According to r2SCAN meta-GGA, CoGaSrZn2 (P4/mmm) has a field gradient Vzz (Sr) of -0.21 ×10²¹ V/m², a field gradient's asymmetry (Sr) of 0.00, a quadrupole coupling size (Sr) of 1.55 MHz, a highest NQR line (Sr) of 0.258 MHz, a field gradient Vzz (Co) of 1.18 ×10²¹ V/m² and a field gradient's asymmetry (Co) of 0.00. According to r2SCAN meta-GGA, pyrochlore Er2O7Ti2 has a field gradient Vzz (Ti) of 4.92 ×10²¹ V/m², a field gradient's asymmetry (Ti) of 0.00, a quadrupole coupling size (Ti) of 29.4 MHz and a highest NQR line (Ti) of 6.29 MHz. At the r2SCAN+rVV10 level, CuNiSb2Sr2 (P-6m2) shows a field gradient Vzz (Sr) of -1.80 ×10²¹ V/m², a field gradient's asymmetry (Sr) of 0.00, a quadrupole coupling size (Sr) of 13.3 MHz, a highest NQR line (Sr) of 2.21 MHz, a field gradient Vzz (Ni) of -1.07 ×10²¹ V/m² and a field gradient's asymmetry (Ni) of 0.00. According to r2SCAN+rVV10, wurtzite-stannite Ag2HgSe4Sn has a field gradient Vzz (Ag) of -4.34 ×10²¹ V/m², a field gradient's asymmetry (Ag) of 0.68, a field gradient Vzz (Sn) of 2.05 ×10²¹ V/m² and a field gradient's asymmetry (Sn) of 0.77.